First-principles data

ScZrZn2 (P4/mmm) was studied in MS1, where its conventional cell volume equals 74.10 Å³ and its number of formula units Z equals 1.
AlCs$_{2}$Te$_{4}$V (C2) was studied in PET-OMat-S (machine-learned potential), where its conventional cell volume (16 atoms) equals 693.5 Å³.
Cu$_{2}$S$_{3}$Si (Cmc2$_{1}$) was studied in r2SCAN, where its conventional cell volume equals 419.0 Å³ and its number of formula units Z equals 4.
I$_{2}$MgO$_{2}$Pb (Pmm2) was studied in LDA, where its conventional cell volume (Z = 1) equals 136.9 Å³ and its volume per atom equals 22.82 Å³.
TbNiGe (Pnma) was studied in r2SCAN, where its conventional cell volume (Z = 4) equals 212.2 Å³ and its volume per atom equals 17.68 Å³.
Within HSE12s+SOC, CuHfPdSi$_{2}$ (I-4m2) is found to have a conventional cell volume (10 atoms) of 148.3 Å³.
As$_{14}$Ga$_{10}$GeZn$_{3}$ (C2) was studied in r2SCAN, where its conventional cell volume equals 1266 Å³ and its number of atoms in the cell equals 56.
MnAl2Pd9 (P-3m1) was studied in BEEF-vdW, where its conventional cell volume (Z = 1) equals 183.8 Å³.
Hg$_{2}$MgTe$_{4}$Zn (P-4m2) was studied in MS-B86bl, where its conventional cell volume (8 atoms) equals 267.6 Å³.
Within r2SCAN+D3(BJ), GeAsSe (Pnna) is found to have a conventional cell volume of 616.3 Å³ and a number of atoms in the cell of 24.
Within rev-vdW-DF2, Ca$_{3}$Y (Pm-3m) is found to have a conventional cell volume of 151.8 Å³ and a number of formula units Z of 1.
AgCuInTe$_{4}$Tl (I-4) was studied in LDA, where its conventional cell volume equals 501.8 Å³, its number of atoms in the cell equals 16 and its volume per atom equals 31.36 Å³.
Within r2SCAN, AsLaMg (P4/nmm) is found to have a conventional cell volume (Z = 2) of 163.3 Å³.
Within optB88-vdW, MoSe$_{2}$Te$_{2}$W (P-6m2) is found to have a conventional cell volume of 145.4 Å³, a number of formula units Z of 1 and a volume per atom of 24.23 Å³.
Au$_{2}$CdS$_{4}$Si (Pmn2$_{1}$) was studied in PET-MAD-S 1.6 (machine-learned potential), where its conventional cell volume (Z = 2) equals 359.4 Å³.
Within r2SCAN, CaF$_{5}$Lu (C2/c) is found to have a conventional cell volume of 342.7 Å³ and a number of atoms in the cell of 28.
C$_{6}$GeSi$_{7}$ (R3m) was studied in GFN1-xTB (tight binding), where its conventional cell volume (hexagonal axes) equals 550.2 Å³, its number of formula units Z equals 3 and its volume per atom equals 13.10 Å³.
strontium nitride bromide (R-3m) was studied in optB88-vdW, where its conventional cell volume (hexagonal axes) equals 294.4 Å³ and its number of formula units Z equals 3.
Cu$_{2}$Ge$_{2}$Ho (I4/mmm) was studied in r2SCAN, where its conventional cell volume (10 atoms) equals 164.7 Å³.
Within r2SCAN+D4, O$_{8}$SeTe$_{3}$ (P-1) is found to have a conventional cell volume (24 atoms) of 353.0 Å³.
Within MACE-MPA-0 (machine-learned potential), AlGa$_{3}$O$_{6}$ (Cm) is found to have a conventional cell volume of 210.8 Å³ and a number of formula units Z of 2.
Within PBEsol, Zr6CSb (R-3) is found to have a conventional cell volume (hexagonal axes) of 486.0 Å³, a number of atoms in the cell of 24 and a volume per atom of 20.25 Å³.
AuIn$_{2}$ (Fm-3m) was studied in r2SCAN, where its conventional cell volume (Z = 4) equals 283.6 Å³ and its volume per atom equals 23.63 Å³.
Within HSEsol, orthorhombic lanthanum scandate is found to have a conventional cell volume of 258.8 Å³ and a number of atoms in the cell of 20.
Within PET-MAD-S 1.6+D3(BJ) (machine-learned potential), C$_{30}$H$_{12}$O$_{4}$ (P-1) (remark: doubtful: the cell isn't fully relaxed) is found to have a conventional cell volume (92 atoms) of 889.8 Å³.
AgBaCdGe$_{2}$ (F222) was studied in PBEsol (remark: doubtful: it relaxed to a cell whose proportions differ from the given one's by over 8%), where its conventional cell volume (Z = 4) equals 461.9 Å³.
O$_{2}$Y (C2/m) was studied in PET-OMAD-S (machine-learned potential), where its conventional cell volume equals 151.6 Å³ and its number of formula units Z equals 4.
Within r2SCAN+rVV10, Cl$_{2}$Cs$_{5}$PS$_{4}$ (Amm2) is found to have a conventional cell volume (Z = 2) of 906.0 Å³.
Ge3I4Br2 (P21/c) was studied in r2SCAN+D4, where its conventional cell volume (72 atoms) equals 2548 Å³.
Within optB86b-vdW, HfN$_{3}$NbRu (P312) is found to have a conventional cell volume (Z = 2) of 130.5 Å³.
PbPtS$_{2}$ (P42$_{1}$2) was studied in r2SCAN, where its conventional cell volume (8 atoms) equals 178.4 Å³.
Within r2SCAN+rVV10, Cl$_{6}$IrKNa (P-31c) is found to have a conventional cell volume of 492.1 Å³ and a number of formula units Z of 2.